Calculated properties

TiMo2CN2 in I4mm | HSE03 | calculated band gap: 0.00 eV
Fe₂TiIn in P4/mmm, tetragonal | r²SCAN+SOC | orbital moments (spins along c, Fe): 0.084 μB
In₄PbS₃ in I4/mmm, tetragonal | HSE06 | lowest optical phonon at the zone centre (negative if imaginary): -49.97 cm⁻¹
AlRuNi2C in P4/mmm | MACE-MPA-0 (machine-learned potential) | shear modulus (Hill average): 73.05 GPa | Young's modulus (Hill average): 194.0 GPa | elastic constant C11: 299.1 GPa | elastic constant C12: 108.1 GPa | elastic constant C13: 123.5 GPa | elastic constant C33: 397.1 GPa
Cs₃Pb₂CdCl₉ in P-3m1, trigonal | HSE06 | calculated band gap: 3.60 eV
AuTe₂Br in Cm, monoclinic | r²SCAN+rVV10 | states at the Fermi level per eV per atom of its element (Au 5d): 0.035 | states at the Fermi level per eV per atom of its element (Te 5s): 0.004 | states at the Fermi level per eV per atom of its element (Te 5p): 0.090 | states at the Fermi level per eV per atom of its element (Br 4p): 0.035
Mg₂TaNi₃Bi₃ in Cc, monoclinic | r2SCAN | electrons per atom (filled shells, Ta 5d): 4.0 | band centre from the valence band top (filled shells, Ta 5d): -2.74 eV | electrons per atom (filled shells, Ni 3d): 9.0 | band centre from the valence band top (filled shells, Ni 3d): -2.38 eV | electrons per atom (filled shells, Bi 6s): 1.7 | band centre from the valence band top (filled shells, Bi 6s): -11.91 eV
Sr3GeS4 in Pmn21, electrons | r²SCAN+SOC | highest power factor over relaxation time (300 K): 9.3 ×10¹⁰ W/(m K² s) | highest power factor over relaxation time (600 K): 27 ×10¹⁰ W/(m K² s) | highest power factor over relaxation time (900 K): 52 ×10¹⁰ W/(m K² s)